First-principles data

formula	space group	functional	result
ordered Zr1.5Ti0.5Pd	P4mm	r2SCAN	main component Vzz of the EFG tensor at Ti 2.05 ×10²¹ V/m²; Ti quadrupolar asymmetry parameter ηQ 0.00; Ti quadrupolar coupling magnitude 12.3 MHz; highest zero-field quadrupole resonance frequency of the Ti nuclei 2.63 MHz
ordered SrGa1.5Al2.5	Ibam	r2SCAN	main component Vzz of the EFG tensor at Sr 1.77 ×10²¹ V/m²; Sr quadrupolar asymmetry parameter ηQ 0.06; Sr quadrupolar coupling magnitude 13.0 MHz; highest zero-field quadrupole resonance frequency of the Sr nuclei 2.17 MHz
CsRbSb2Se4	C2	r2SCAN+rVV10	main component Vzz of the EFG tensor at Cs 7.22 ×10²¹ V/m²; Cs quadrupolar asymmetry parameter ηQ 0.05; Cs quadrupolar coupling magnitude 0.599 MHz; highest zero-field quadrupole resonance frequency of the Cs nuclei 0.128 MHz; main component Vzz of the EFG tensor at Rb 3.14 ×10²¹ V/m²; Rb quadrupolar asymmetry parameter ηQ 0.05
Na3Ca(CO3)(PO4)	P21/m	r2SCAN	main component Vzz of the EFG tensor at Ca 3.42 ×10²¹ V/m²; Ca quadrupolar asymmetry parameter ηQ 0.14; Ca quadrupolar coupling magnitude 3.37 MHz; highest zero-field quadrupole resonance frequency of the Ca nuclei 0.721 MHz; main component Vzz of the EFG tensor at C 3.18 ×10²¹ V/m²; C quadrupolar asymmetry parameter ηQ 0.04
Au2CY6	P21/c	r2SCAN	main component Vzz of the EFG tensor at C 0.15 ×10²¹ V/m²; C quadrupolar asymmetry parameter ηQ 0.44
Ag2GeRaSe4	I222	r2SCAN+rVV10	main component Vzz of the EFG tensor at Ag -13.9 ×10²¹ V/m²; Ag quadrupolar asymmetry parameter ηQ 0.32; main component Vzz of the EFG tensor at Ra -6.48 ×10²¹ V/m²; Ra quadrupolar asymmetry parameter ηQ 0.69; main component Vzz of the EFG tensor at Ge 0.94 ×10²¹ V/m²; Ge quadrupolar asymmetry parameter ηQ 0.00
AsP2Y3	I4/mmm	r2SCAN	main component Vzz of the EFG tensor at As 0.86 ×10²¹ V/m²; As quadrupolar asymmetry parameter ηQ 0.00; As quadrupolar coupling magnitude 6.46 MHz; highest zero-field quadrupole resonance frequency of the As nuclei 3.23 MHz; main component Vzz of the EFG tensor at P -0.23 ×10²¹ V/m²; P quadrupolar asymmetry parameter ηQ 0.00
Ir2SnZr	P63/mmc	r2SCAN	main component Vzz of the EFG tensor at Zr -2.39 ×10²¹ V/m²; Zr quadrupolar asymmetry parameter ηQ 0.00; Zr quadrupolar coupling magnitude 10.2 MHz; highest zero-field quadrupole resonance frequency of the Zr nuclei 3.05 MHz; main component Vzz of the EFG tensor at Sn 15.1 ×10²¹ V/m²; Sn quadrupolar asymmetry parameter ηQ 0.00
BrF3Th	Pnma	r2SCAN	main component Vzz of the EFG tensor at Th 16.1 ×10²¹ V/m²; Th quadrupolar asymmetry parameter ηQ 0.99; Th quadrupolar coupling magnitude 1213 MHz; highest zero-field quadrupole resonance frequency of the Th nuclei 321 MHz; main component Vzz of the EFG tensor at Br -14.3 ×10²¹ V/m²; Br quadrupolar asymmetry parameter ηQ 0.24
AgBr5RbY	C2/c	r2SCAN+rVV10	main component Vzz of the EFG tensor at Rb -3.46 ×10²¹ V/m²; Rb quadrupolar asymmetry parameter ηQ 0.82; Rb quadrupolar coupling magnitude 11.2 MHz; highest zero-field quadrupole resonance frequency of the Rb nuclei 6.18 MHz; main component Vzz of the EFG tensor at Ag -3.55 ×10²¹ V/m²; Ag quadrupolar asymmetry parameter ηQ 0.87
Ni9Si2Ta	P4/mmm	r2SCAN	main component Vzz of the EFG tensor at Ta 5.66 ×10²¹ V/m²; Ta quadrupolar asymmetry parameter ηQ 0.00; Ta quadrupolar coupling magnitude 434 MHz; highest zero-field quadrupole resonance frequency of the Ta nuclei 92.9 MHz; main component Vzz of the EFG tensor at Si 0.17 ×10²¹ V/m²; Si quadrupolar asymmetry parameter ηQ 0.00
Mo2NiP4V	P-3m1	r2SCAN	main component Vzz of the EFG tensor at V -1.85 ×10²¹ V/m²; V quadrupolar asymmetry parameter ηQ 0.16; V quadrupolar coupling magnitude 2.32 MHz; highest zero-field quadrupole resonance frequency of the V nuclei 0.497 MHz; main component Vzz of the EFG tensor at Mo -3.08 ×10²¹ V/m²; Mo quadrupolar asymmetry parameter ηQ 0.00
GaMgS4Sc	Imma	r2SCAN	main component Vzz of the EFG tensor at Mg 0.52 ×10²¹ V/m²; Mg quadrupolar asymmetry parameter ηQ 0.38; Mg quadrupolar coupling magnitude 2.52 MHz; highest zero-field quadrupole resonance frequency of the Mg nuclei 0.736 MHz; main component Vzz of the EFG tensor at Sc 1.39 ×10²¹ V/m²; Sc quadrupolar asymmetry parameter ηQ 0.50
Rh4Sn3Bi	Pm	r2SCAN	main component Vzz of the EFG tensor at Bi 20.3 ×10²¹ V/m²; Bi quadrupolar asymmetry parameter ηQ 0.48; Bi quadrupolar coupling magnitude 207 MHz; highest zero-field quadrupole resonance frequency of the Bi nuclei 33.8 MHz
AgCaSr	C2/m	r2SCAN	main component Vzz of the EFG tensor at Sr -1.37 ×10²¹ V/m²; Sr quadrupolar asymmetry parameter ηQ 0.96; Sr quadrupolar coupling magnitude 10.1 MHz; highest zero-field quadrupole resonance frequency of the Sr nuclei 1.55 MHz; main component Vzz of the EFG tensor at Ca 0.84 ×10²¹ V/m²; Ca quadrupolar asymmetry parameter ηQ 0.27
HfNi4Ga3	P4/mmm	r2SCAN	main component Vzz of the EFG tensor at Hf -5.34 ×10²¹ V/m²; Hf quadrupolar asymmetry parameter ηQ 0.00; Hf quadrupolar coupling magnitude 435 MHz; highest zero-field quadrupole resonance frequency of the Hf nuclei 93.2 MHz; main component Vzz of the EFG tensor at Ni 0.87 ×10²¹ V/m²; Ni quadrupolar asymmetry parameter ηQ 0.62